Formula & Symmetry & Functional & Remark & Result \\
\hline
Sc₃Pd₂Ni & P4/mmm, no. 123 & MACE-MPA-0 (machine-learned potential) & - & unit-cell volume (6 atoms) 104.4 Å³ \\
FeSi-type RhSn & - & r²SCAN & - & volume of the conventional unit cell 137.4 Å³; number of atoms in the cell 8 \\
ThSiSe & I4/mmm, no. 139 & r²SCAN & - & volume of the unit cell (Z = 4) 284.3 Å³ \\
MnTa₃V₈N₆ & Cm, no. 8 & r²SCAN & - & unit-cell volume (36 atoms) 402.1 Å³ \\
Ni₄Cu₃Al & I4/mmm, no. 139 & EAM (force field) & doubtful: it relaxed to a cell whose proportions differ from the given one's by over 8% & volume of the conventional unit cell 188.4 Å³; number of atoms in the cell 16 \\
BaSb₂ & P6/mmm, no. 191 & PBE+D3 & - & unit cell volume 108.4 Å³; number of formula units Z 1; volume per atom 36.14 Å³ \\
tetragonal BiOCl & P4/nmm, no. 129 & vdW-DF2 & - & unit-cell volume 124.7 Å³; number of formula units Z 2 \\
Sr2Nb2O7 & C2/m & DFT-LDA & - & volume of the conventional unit cell 374.9 Å³; number of atoms in the cell 22 \\
LiBe₂MoO₄ & P2/c, no. 13 & r2SCAN+U & - & unit cell volume 133.4 Å³; number of atoms in the cell 16 \\
brownmillerite-type Ca₂Co₂O₅ & Pnma, no. 62 & r2SCAN+U+rVV10 & - & cell volume V (Z = 4) 423.0 Å³ \\
Fr₉Bi₂Sb & Immm, no. 71 & PET-MAD-S 1.6 (machine-learned potential) & doubtful: it relaxed to a cell whose proportions differ from the given one's by over 8% & conventional cell volume (24 atoms) 1428 Å³ \\
chalcopyrite CuGaSe₂ & I-42d, no. 122 & revPBE+D3 & - & unit cell volume (16 atoms) 342.4 Å³ \\
GeSiO4 & C2/c & MACE-MPA-0+D3(BJ) (machine-learned potential) & - & volume of the conventional unit cell (24 atoms) 365.1 Å³ \\
SnSi3 & P3m1 & GFN1-xTB (tight binding) & - & cell volume V 96.48 Å³; number of formula units Z 1 \\
Sc₂TeSe & R3m, no. 160 & r2SCAN+rVV10 & - & unit cell volume (hexagonal axes, 12 atoms) 268.8 Å³; volume per atom 22.40 Å³ \\
Ba2Cu2Ga & R-3m & r²SCAN & - & conventional cell volume (hexagonal axes) 460.2 Å³; number of formula units Z 3 \\
InTaSe2 & P-6m2 & r²SCAN & - & cell volume 91.00 Å³; number of atoms in the cell 4; volume per atom 22.75 Å³ \\
AlSb & F-43m & GGA-PBE & - & volume of the conventional unit cell 240.4 Å³; number of atoms in the cell 8 \\
L12 Au3Ag & Pm-3m & GGA-PBEsol & - & unit cell volume (Z = 1) 67.56 Å³ \\
hexagonal close-packed Pd & - & GGA-PBEsol & - & unit cell volume 29.33 Å³; number of atoms in the cell 2 \\
Ni₃Zn₂₂ & C2/m, no. 12 & r²SCAN & - & cell volume V (50 atoms) 680.0 Å³ \\
MnAu2Zn & Fm-3m & r²SCAN & - & unit cell volume (16 atoms) 256.3 Å³ \\
Gd₂Pd₆In & P-3m1, no. 164 & GGA-PBEsol & - & unit-cell volume (Z = 1) 166.7 Å³ \\
fergusonite-type NdTaO₄ & - & GGA-PBE & - & unit cell volume (Z = 4) 326.4 Å³ \\